Compound	Space group	System	Theory	Remark	Result
LaAg2Si2	I4/mmm	-	r2SCAN meta-GGA	-	interband part of Im ε(ω) at a photon energy of 0.5 eV 4.8; interband part of Im ε(ω) at a photon energy of 0.75 eV 30; interband part of Im ε(ω) at a photon energy of 1 eV 31; interband part of Im ε(ω) at a photon energy of 1.25 eV 22; interband part of Im ε(ω) at a photon energy of 1.5 eV 15; interband part of Im ε(ω) at a photon energy of 2 eV 14
Ag₂MgGeS₄	Pmn2₁	-	r²SCAN shifted to the HSE06 gap	-	calculated optical absorption onset relative to E_g 0.21 eV; threshold energy for direct absorption of 10 per micrometer 3.46 eV; α at 589 nm (direct transitions only) 0.00 per μm; ideal PCE at 0.5 μm absorber thickness (direct transitions only) 14.0 %
a-Si₀.₅₈Ca₀.₃₃Zr₀.₀₉Ox	-	-	r²SCAN+rVV10	a learned potential made the glass	Cahill-Pohl minimum thermal conductivity at 300 K 1.0 W/(m·K); high-T Cahill-Watson-Pohl minimum thermal conductivity 1.2 W/(m·K); v_L 5.67 km/s; transverse sound velocity 3.11 km/s
C8H10N4NiO6S2	P-1	-	r²SCAN+rVV10	-	u_rms(H) along a at 298 K 0.177 Å; square root of the b-axis mean-square displacement of H at 298 K 0.176 Å; u_rms,∥c(H, 298 K) 0.145 Å; u_rms(S) along a at 298 K 0.122 Å; square root of the b-axis mean-square displacement of S at 298 K 0.137 Å; u_rms,∥c(S, 298 K) 0.092 Å
RbNdTe2	R-3m	holes	HSE06 hybrid DFT	-	Seebeck coefficient (1e+18 cm⁻³ doping, 600 K) 596 μV K⁻¹; Seebeck coefficient (1e+19 cm⁻³ doping, 600 K) 399 μV K⁻¹; Seebeck coefficient (1e+20 cm⁻³ doping, 600 K) 209 μV K⁻¹; Seebeck coefficient (1e+21 cm⁻³ doping, 600 K) 61 μV K⁻¹
LiCaFeO₃	C2	-	DFT-LDA	-	magnetization M 0.0 μB per atom
K2AgSb3O9	Pn-3	-	r2SCAN meta-GGA	-	convex hull distance ΔE_hull 0.0 meV atom⁻¹; cohesive energy E_c 4.10 eV per atom; crystallographic density D_x 5.34 g/cm^3; ΔE_f with SOC -1.570 eV per atom
Ca2InGe2	P4/mbm	-	r2SCAN meta-GGA	-	interband part of Im ε(ω) at a photon energy of 3 eV 14; interband part of Im ε(ω) at a photon energy of 5 eV 6.0
B₂O₃(01−11) (trigonal boria type)/Tl(0001) interface	-	-	r²SCAN+rVV10 with HSE06 band edges	-	Schottky barrier Φ_n 2.40 eV
LiSnBr3	Cmc21	sheet, 1 layer	r²SCAN+rVV10	-	energy of cleavage 0.2 J/m²
1T-tantalum carbosulfide	-	-	r²SCAN+rVV10	-	∂P_a/∂T at constant strain at 300 K 2.6 MPa/K; temperature derivative of thermal pressure in the b direction at 300 K 2.6 MPa/K; thermal pressure coefficient along the c axis at 300 K 0.73 MPa/K
HfNb₂Te₂	I4/mmm	-	r²SCAN+rVV10	-	interband part of Im ε(ω) at a photon energy of 3 eV 13; interband part of Im ε(ω) at a photon energy of 5 eV 12
W3Sb2O12	P21/c	-	HSE06 hybrid DFT	-	calculated smallest valence-to-conduction band separation at the same k-point 4.19 eV; calculated band gap in the presence of spin-orbit coupling 4.13 eV; crystallographic density D_x 6.22 g/cm^3; formation energy ΔE_cp relative to the most competing phases 52 meV atom⁻¹
Cs₃SmP₂S₈	P2₁/c	-	r²SCAN+rVV10	-	hole mass along the b-axis 0.74 m_e; effective mass of holes at 6° to the bc-plane normal 8.6 m_e
sillenite Bi₁₂AlO₂₀	-	-	r2SCAN meta-GGA	-	ΔE_f -1.4 eV per atom
CaAu₂SnSe₄	I222	conduction-band electrons	r²SCAN+SOC	-	peak thermoelectric power factor per relaxation time at 300 K for a thermopower magnitude of 100 μV/K or more 4.1 ×10¹⁰ W/(m K² s)
Sr₃Si₂As₄	C2/c	conduction-band electrons	r²SCAN+SOC	-	maximum S²σ/τ at 300 K 9.0 ×10¹⁰ W/(m K² s); maximum S²σ/τ at 600 K 25 ×10¹⁰ W/(m K² s); maximum S²σ/τ at 900 K 39 ×10¹⁰ W/(m K² s)
La₃Au₃Bi₄	I-43d	substitutional Mg impurity at the La site (MgLa)	r²SCAN+rVV10 with HSE06 band edges	-	trap level E_t − E_v (0/-1) 0.01 eV; trap depth E_c − E_t (0/-1) 0.76 eV
a-Hf₀.₃₇La₀.₃₁Al₀.₂₅Si₀.₀₇Ox	-	-	r²SCAN+rVV10	a learned potential made the glass	constant-volume specific heat (harmonic approximation, 500 K) 0.413 kJ/(kg K); constant-volume specific heat (harmonic approximation, 600 K) 0.427 kJ/(kg K)
LaSi on top of Si(001), with Au segregation	-	-	r2SCAN meta-GGA	-	interface energy per unit area 0.37 J/m²
Sn2O3	R-3	(0001) surface	HSE06, as a correction to r²SCAN+rVV10	-	surface HSE06-calculated ionization energy (IE) 5.54 eV; surface EA (HSE06) 2.34 eV
spinel Y₂ZnSe₄	-	neutral Zn vacancy (VZn), Zn-rich limit	r²SCAN+rVV10	-	unrelaxed E_form 3.66 eV; variation of the total magnetic moment 0.0 μB
Mg₂Rh₃Sb	Cmmm	-	r2SCAN meta-GGA	-	cell volume per atom 15 Å^3/atom
Sc8Zr2In	C2/m	-	r2SCAN meta-GGA	-	Sc–Zr nearest-neighbor distance 3.12 Å; first-neighbor distance r(Sc–Sc) 3.17 Å; Sc–In nearest-neighbor distance 3.18 Å